DFT results

Compound  Symmetry  Case  Functional  Remark  Result
V7Mn8Si  Pm-3m, #221  double counting: fixed, bands: pbesol, kelvin: 600  PBEsol+DMFT at 600 K with a fixed double counting  -  magnetic-ion contribution to the states at the poorer edge of the DMFT gap (0 if there is no gap or a wide band sets it) 0.00 %; DMFT lasting moment m averaged over the Mn sites 0.30 Bohr magnetons
Tl3TbTm2Se6  C2/m, #12  -  HSE06  4f levels left out  calculated band gap Eg 1.6 eV
SrNb2S6  C2/m, #12  -  SevenNet-0 (machine-learned potential)  -  lowest q = 0 optical phonon frequency ν_opt (minus sign if imaginary) -29.16 cm^-1
Zn2GaO2N  Cmc21, #36  Va_{O}, μi fixed by the host's decomposition phases  r2SCAN with HSE06 band edges  further charges may be stable  midgap formation energy 1.04 eV
Hg4SeSTe2  I-4  -  Stillinger-Weber (force field)  without LO-TO splitting  highest optical phonon frequency at Γ 326 cm^-1
Y3Sc4Rh4  Immm, #71  -  r2SCAN  -  modulus of elasticity in shear 24.1 GPa; Young's modulus 66.7 GPa; Poisson's ratio (μ) 0.38; density 6.05 g/cc; bulk modulus 93.5 GPa; universal anisotropic index 0.97
NaClF2  R-3m, #166  -  r2SCAN  -  me* 1.00 m0
LaCoSeO6  P312, #149  -  r2SCAN+U and r2SCAN  -  phonon frequency ω of the mode with the highest Raman intensity 738 cm^-1; area percentage of the strongest Raman peak 48; absolute Raman efficiency of the dominant peak 530 ×10⁻⁹ per cm per sr; Raman efficiency summed over all modes 1100 ×10⁻⁹ per cm per sr; mean optical dielectric constant 4.49